DFT results

## ordered Mg0.2Cd0.8Se in I-4, tetragonal, electrons
HSE06 + spin-orbit coupling results
absolute Seebeck coefficient S(T = 900 K) at doping level N = 1e+18 cm⁻³: -389 μV/K
absolute Seebeck coefficient S(T = 900 K) at doping level N = 1e+19 cm⁻³: -202 μV/K
absolute Seebeck coefficient S(T = 900 K) at doping level N = 1e+20 cm⁻³: -70 μV/K

## Ba2Ca2P2O in I4/mmm, tetragonal, holes
r2SCAN + spin-orbit coupling results
remark: The undoped crystal's own electrons and holes change the coefficient by 10 μV/K or more up to 10¹⁸ per cm³ at 900 K, and the second set's often at heavier doping and lower temperature too. Those values hang on the gap, and on giving electrons and holes the same relaxation time. r2SCAN usually makes a gap too narrow. HSE06 gives these bands a gap of 1.09 eV
absolute Seebeck coefficient S(T = 900 K) at doping level N = 1e+18 cm⁻³: 327 μV/K
absolute Seebeck coefficient S(T = 900 K) at doping level N = 1e+19 cm⁻³: 429 μV/K
absolute Seebeck coefficient S(T = 900 K) at doping level N = 1e+20 cm⁻³: 250 μV/K
absolute Seebeck coefficient S(T = 900 K) at doping level N = 1e+21 cm⁻³: 124 μV/K

## ordered CdSnSb0.5P1.5 in C2, monoclinic, electrons
HSE06 + spin-orbit coupling results
absolute Seebeck coefficient S(T = 900 K) at doping level N = 1e+18 cm⁻³: -321 μV/K
absolute Seebeck coefficient S(T = 900 K) at doping level N = 1e+19 cm⁻³: -157 μV/K
absolute Seebeck coefficient S(T = 900 K) at doping level N = 1e+20 cm⁻³: -98 μV/K

## La2Ag2O2SeS in P4mm, tetragonal, holes
r2SCAN + spin-orbit coupling results
absolute Seebeck coefficient S(T = 900 K) at doping level N = 1e+18 cm⁻³: 688 μV/K
absolute Seebeck coefficient S(T = 900 K) at doping level N = 1e+19 cm⁻³: 491 μV/K
absolute Seebeck coefficient S(T = 900 K) at doping level N = 1e+20 cm⁻³: 298 μV/K
absolute Seebeck coefficient S(T = 900 K) at doping level N = 1e+21 cm⁻³: 131 μV/K

## In2GeS4 in Pnma, orthorhombic, electrons
HSE06 + spin-orbit coupling results
absolute Seebeck coefficient S(T = 900 K) at doping level N = 1e+18 cm⁻³: -485 μV/K
absolute Seebeck coefficient S(T = 900 K) at doping level N = 1e+19 cm⁻³: -290 μV/K
absolute Seebeck coefficient S(T = 900 K) at doping level N = 1e+20 cm⁻³: -126 μV/K

## Nb2FePdSn2 in I-42d, tetragonal, electrons
HSE06 + spin-orbit coupling results
absolute Seebeck coefficient S(T = 900 K) at doping level N = 1e+18 cm⁻³: -200 μV/K
absolute Seebeck coefficient S(T = 900 K) at doping level N = 1e+19 cm⁻³: -450 μV/K
absolute Seebeck coefficient S(T = 900 K) at doping level N = 1e+20 cm⁻³: -299 μV/K
absolute Seebeck coefficient S(T = 900 K) at doping level N = 1e+21 cm⁻³: -134 μV/K

## Ba2SrMoO6 in I4/m, tetragonal, electrons
r2SCAN + spin-orbit coupling results
absolute Seebeck coefficient S(T = 900 K) at doping level N = 1e+18 cm⁻³: -729 μV/K
absolute Seebeck coefficient S(T = 900 K) at doping level N = 1e+19 cm⁻³: -531 μV/K
absolute Seebeck coefficient S(T = 900 K) at doping level N = 1e+20 cm⁻³: -335 μV/K
absolute Seebeck coefficient S(T = 900 K) at doping level N = 1e+21 cm⁻³: -152 μV/K

## skippenite (Bi2TeSe2) in R-3m, holes
HSE06 + spin-orbit coupling results
absolute Seebeck coefficient S(T = 900 K) at doping level N = 1e+20 cm⁻³: 274 μV/K
absolute Seebeck coefficient S(T = 900 K) at doping level N = 1e+21 cm⁻³: 156 μV/K